{"compound": "aragonite-type europous carbonate", "method": "r2SCAN", "other spins edge below the valence band top [eV]": 4.59, "other spins edge above the conduction band bottom [eV]": 0.18}
{"compound": "AgFe2Cl6 (silver iron chloride)", "space_group": "#5", "method": "r2SCAN+U+rVV10", "other spins edge below the valence band top [eV]": 0.02, "other spins edge above the conduction band bottom [eV]": 1.78}
{"compound": "RbEuCl3", "space_group": "Pnma", "method": "r2SCAN+rVV10", "other spins edge below the valence band top [eV]": 4.73, "other spins edge above the conduction band bottom [eV]": 0.18}
{"compound": "BaAg2PuCl8 (barium silver plutonium chloride)", "space_group": "#2", "method": "r2SCAN+U", "other spins edge below the valence band top [eV]": 0.03, "other spins edge above the conduction band bottom [eV]": 1.15}
{"compound": "Fr2LiCeI6 (francium lithium cerium iodide)", "space_group": "#225", "method": "r2SCAN+U", "other spins edge below the valence band top [eV]": 0.43, "other spins edge above the conduction band bottom [eV]": 0.91}
{"compound": "SrUCl6 (strontium uranium chloride)", "space_group": "#148", "method": "r2SCAN+U", "other spins edge below the valence band top [eV]": 1.39, "other spins edge above the conduction band bottom [eV]": 0.91}
{"compound": "PbMnCl6", "space_group": "C2/c", "method": "r2SCAN+U+rVV10", "other spins edge below the valence band top [eV]": 0.05, "other spins edge above the conduction band bottom [eV]": 1.70}
{"compound": "Ba2CuFe2F14 (barium copper iron fluoride)", "space_group": "#15", "method": "r2SCAN+U", "other spins edge below the valence band top [eV]": 0.79, "other spins edge above the conduction band bottom [eV]": 2.84}
{"compound": "ZnVF6 (zinc vanadium fluoride)", "space_group": "#12", "method": "r2SCAN+U", "other spins edge below the valence band top [eV]": 1.93, "other spins edge above the conduction band bottom [eV]": 0.73}
{"compound": "AgMgPuCl6 (silver magnesium plutonium chloride)", "space_group": "#163", "method": "r2SCAN+U", "other spins edge below the valence band top [eV]": 0.70, "other spins edge above the conduction band bottom [eV]": 1.43}
{"compound": "Pu(IO3)4", "space_group": "#86", "method": "r2SCAN+rVV10", "other spins edge below the valence band top [eV]": 0.79, "other spins edge above the conduction band bottom [eV]": 1.07}
{"compound": "C20H30F6FeP", "space_group": "#12", "method": "r2SCAN+rVV10", "other spins edge below the valence band top [eV]": 0.47, "other spins edge above the conduction band bottom [eV]": 1.34}
{"compound": "LiVF3 (lithium vanadium fluoride)", "space_group": "#161", "method": "r2SCAN+U", "other spins edge below the valence band top [eV]": 5.46, "other spins edge above the conduction band bottom [eV]": 0.67}
{"compound": "K4V(CN)6", "space_group": "P21/c", "method": "r2SCAN", "other spins edge below the valence band top [eV]": 0.01, "other spins edge above the conduction band bottom [eV]": 0.08}